DFT results

* MgInAlS4 (Imma, no. 74), bands: hse06, direction: fastest, kelvin: 300, field: 100, length: 50: ensemble Monte Carlo (on r2SCAN's valleys corrected by HSE06) maximum of the electron velocity–field curve 1.78 10⁷ cm/s, field E at which electron v_d reaches 90% of v_max 130 kV/cm, field strength at which the electron drift velocity v_d peaks 190 kV/cm, percentage fall in electron velocity from its maximum on doubling the field 24 %, electron drift velocity at 100 kV/cm 1.37 10⁷ cm/s, average energy per electron in an electric field of 100 kV/cm 0.087 eV